Calculated properties

r2SCAN run on CaMgMo2N6 (P1), -1% biaxial strain in the (010) plane finished: longest Ca–neighbour distance in the first coordination sphere = 2.657 Å, lattice strain perpendicular to the (010) planes = 0.858 %
r2SCAN run on Ba3Sr2CaPd3Ag3 (C2), -1% biaxial strain in the (100) plane finished: longest Ca–neighbour distance in the first coordination sphere = 3.480 Å, lattice strain perpendicular to the (100) planes = 0.737 %
HSE06+D3 run on CaSr2Br6 (C2/m), -1.5% uniaxial strain parallel to [001] finished: longest Ca–neighbour distance in the first coordination sphere = 2.943 Å, mean strain normal to the load axis = 0.322 %